Q: What does PET-OMat-S+D3(BJ) (machine-learned potential) give for layered hexagonal MgMoN₂?
A: The volume of the conventional unit cell (Z = 2) is 76.23 Å³.

Q: What does DFT (r2SCAN) give for Ag₃Ta (P6̄m2, #187)?
A: The cell volume V is 69.68 Å³ and the number of formula units Z is 1.